K2NbH6 (P-62m) | r²SCAN | magnetic moment: 0.00 μB per atom
cubic MoFe3 (Fm-3m) | r²SCAN | log moment slope with log volume: 1.09 | hydrostatic bulk modulus: 199 GPa
monoclinic HfO2 (P21/c), Mg on Hf's site next to W on Hf's site | HSE (remark: the host may rearrange around Mg_Hf–W_Hf(+2)) | transition level above valence band (+2/0): 0.88 eV | transition level below conduction band (+2/0): 4.81 eV
orthorhombic Y2Au3Zn2 (Cmcm) | r²SCAN | width of hyperbolic range: 0.00 eV | mean interband ε2 from 800 to 2500 nm: 53
monoclinic C15H14INO (P2_1) | r²SCAN+rVV10 | energy above hull: 204 meV/atom | cohesive energy: 4.99 eV/atom | density: 1.86 g/cm³ | formation energy with spin-orbit coupling: -0.070 eV/atom
tetragonal Ag2CuSbTe4 (I-42m) | rMS-RPBEl | density of states within about 0.2 eV of the Fermi level: 0.394 states/eV per atom
tetragonal TiFeZn (I4mm) | r²SCAN | field gradient Vzz (Zn): -3.11 ×10²¹ V/m² | field gradient's asymmetry (Zn): 0.00 | quadrupole coupling size (Zn): 9.18 MHz | highest NQR line (Zn): 2.76 MHz
monoclinic Ag2HgSnTe3S (Cm), Va(Ag), at the allowed chemical potentials that minimize its formation energy | r²SCAN+rVV10 with HSE06 band edges | formation energy with Fermi level at valence band top (charge 0): 0.56 eV | formation energy with Fermi level at valence band top (charge -1): 0.59 eV
orthorhombic K2CaZnAs2 (Ibam) | r²SCAN+rVV10 | formation energy: -0.78 eV per atom
tetragonal SrAu2F8 (I422) | r²SCAN | bulk modulus: 32 GPa
gamma-Ca3(PO4)2 | r²SCAN | formation energy: -3.12 eV per atom; vs experiment: Ca3(PO4)2 (phase not stated): formation enthalpy = -4120.8 kJ/mol (single crystal, 298 K)
monoclinic Ag2ZnSiO4 (Pc), valence-band holes | r²SCAN + SOC (remark: The undoped crystal's own electrons and holes change the coefficient by 10 μV/K or more up to 10¹⁹ per cm³ at 900 K, and the second set's often at heavier doping and lower temperature too. Those values, of which some even have their sign reversed, hang on the gap, and on giving electrons and holes the same relaxation time. r2SCAN usually makes a gap too narrow. HSE06 gives these bands a gap of 2.18 eV; The holes are so heavy that they may hop rather than move in bands, which the calculation assumes) | highest power factor over relaxation time (300 K): 14 ×10¹⁰ W/(m K² s) | highest power factor over relaxation time (600 K): 17 ×10¹⁰ W/(m K² s) | highest power factor over relaxation time (900 K): 16 ×10¹⁰ W/(m K² s)
LiCe2O3H (Immm), (100) surface, 6.9 Å film | GGA-PBEsol | work function: 2.35 eV
hexagonal Ca3CoN3 (P6_3/m) | r²SCAN (remark: the magnetic order is undecided) | largest atomic moment: 2.22 μB | magnetisation: 0.00 T
monoclinic Pt3Si (P2_1/m) | r²SCAN | volume: 15.0 Å³ per atom
orthorhombic Cs2UAs2O9 (Pmmn) | HSE | calculated band gap: 4.69 eV
NaPuMoO4(SO4) (I-4) | r²SCAN+U | volume: 12.8 Å³ per atom
triclinic Ti(N3)Cl3 (P-1) | r²SCAN+rVV10 | electrons per atom (filled shells, Ti 3d): 2.2 | band centre from the valence band top (filled shells, Ti 3d): -2.35 eV | electrons per atom (filled shells, N 2p): 3.1 | band centre from the valence band top (filled shells, N 2p): -4.47 eV | electrons per atom (filled shells, Cl 3p): 5.3 | band centre from the valence band top (filled shells, Cl 3p): -1.75 eV
ScNiSi3 (Cmmm) | r²SCAN | electrons per atom (filled shells, Sc 3d): 2.0 | band centre from the Fermi level (filled shells, Sc 3d): -2.36 eV | electrons per atom (filled shells, Ni 3d): 8.9 | band centre from the Fermi level (filled shells, Ni 3d): -3.19 eV | electrons per atom (filled shells, Si 3p): 2.9 | band centre from the Fermi level (filled shells, Si 3p): -4.21 eV
orthorhombic Ca3Fe2Ge7 (Cmmm) | r²SCAN | states at the Fermi level: 0.51 per eV per atom
monoclinic Sr7W4O19 (C2/m) | r²SCAN | bulk over shear modulus: 2.19 | longitudinal sound speed: 5.13 km/s | transverse sound speed: 2.73 km/s | mean sound speed: 3.05 km/s | Debye temperature: 384 K | minimum lattice thermal conductivity: 1.1 W/(m K)
rhombohedral SrAu6Ga (R-3m) | r²SCAN | electrons per atom (filled shells, Au 5d): 9.7 | band centre from the Fermi level (filled shells, Au 5d): -4.37 eV | electrons per atom (filled shells, Ga 4s): 1.4 | band centre from the Fermi level (filled shells, Ga 4s): -7.02 eV | electrons per atom (filled shells, Ga 4p): 2.5 | band centre from the Fermi level (filled shells, Ga 4p): -3.86 eV
cubic Sc5CuS8 (F-43m), He(i)^0, 28-atom cell, chemical potentials of the pure elements | r²SCAN+D3(BJ)-ATM | formation energy: 0.49 eV
cubic MgNi4Au (F-43m) | r²SCAN | colour CIELAB (L*): 81 | colour CIELAB (a*): 2 | colour CIELAB (b*): 3 | colour CIELAB (C*): 4